At the PBEsol level, a Sb_S center (site 3 of 4) in magnesium sulfide (MgS) (space group P6_3mc) (3.12% Sb substitution) (remark: doubtful: the moment doesn't fit the electron count, so bands are partly filled on this k-mesh) shows a net spin magnetization integrated over the cell of 0.778 Bohr magnetons and a max. atomic spin moment m_s of 0.221 Bohr magnetons.
According to PBE, a neutral H_i center in barium hydride chloride (BaHCl) (space group P4/nmm) (24-atom host supercell) has a net spin magnetization integrated over the cell of 1 Bohr magnetons and a max. atomic spin moment m_s of 0.088 Bohr magnetons.
According to r2SCAN+D3(BJ)-ATM, a neutral V_Al center in SnAl2Ga2O8 (space group C2/m) (39-atom host supercell) has a net spin magnetization integrated over the cell of 3 Bohr magnetons and a max. atomic spin moment m_s of 0.624 Bohr magnetons.
According to PBEsol, a neutral As_Ga center (site 5 of 7) in Ga7PAs4Sb2 (space group Cm) (42-atom host supercell) (remark: doubtful) has a net spin magnetization integrated over the cell of 0.338 Bohr magnetons and a max. atomic spin moment m_s of 0.031 Bohr magnetons.